Simulation summary

- Al4 Ba1 O7 (space group No. 62), Ba 3d, reference: barium, in space group 229: r2SCAN meta-GGA binding energy relative to the valence band maximum 778.95 eV, core-level binding energy shift -1.55 eV, initial-state shift -3.97 eV, final-state part of the XPS binding energy shift 2.42 eV
- skutterudite iridium triphosphide (space group No. 204), P 2p, reference: CoP, in space group 62: r2SCAN meta-GGA binding energy relative to the valence band maximum 130.10 eV, core-level binding energy shift 0.60 eV, initial-state shift 0.21 eV, final-state part of the XPS binding energy shift 0.39 eV
- monoclinic WO3 (space group P21/c), W 4f core level, reference: tungsten, in space group 229: r2SCAN meta-GGA binding energy relative to the valence band maximum 33.04 eV, core-level binding energy shift 1.64 eV, initial-state shift 0.19 eV, final-state part of the XPS binding energy shift 1.45 eV
- chalcopyrite magnesium silicon arsenide, Mg 2p3/2: HSE06 hybrid DFT binding energy relative to the valence band maximum 49.27 eV